With DFT (r2SCAN), we obtain for Pd2Se3 [R-3c] a formation energy of -0.29 eV/atom.